Compound; Symmetry; Functional; Result
LaMn₂Si₂N; Cmmm; PET-OMat-S (machine-learned potential); "unit cell volume 167.1 Å³; number of formula units Z 2"
MnFePt₂Ni₄; Pmm2; r2SCAN; "unit cell volume 99.45 Å³; number of formula units Z 1; volume per atom 12.43 Å³"
MgHgTe₂; P4̄m2; PBEsol; "unit cell volume 135.5 Å³; number of formula units Z 1"
SrCuSi₂O₆; I4/m; r2SCAN; unit cell volume (Z = 4) 532.4 Å³
chalcopyrite CuInSe₂; I4̄2d; r²SCAN+rVV10; unit cell volume (Z = 4) 387.4 Å³
CdHgZn2S4; P3m1; r2SCAN; "unit cell volume 360.7 Å³; number of formula units Z 2"
FePdPb4; I422; SevenNet-0 (machine-learned potential); unit cell volume (12 atoms) 285.8 Å³
Hf₃S₅Te; P3m1; BEEF-vdW; unit cell volume (Z = 1) 230.2 Å³
NbMoPtAl₅; Pmm2; PBEsol; "unit cell volume 121.4 Å³; number of atoms in the cell 8"
PdAuInSb; P3m1; r2SCAN; "unit cell volume 85.63 Å³; number of formula units Z 1"
Y₂AsTe; R3̄m; r2SCAN; unit cell volume (hexagonal axes, 12 atoms) 323.8 Å³
BaB2ZrO6; R-3; MS1; unit cell volume (hexagonal axes, 30 atoms) 400.4 Å³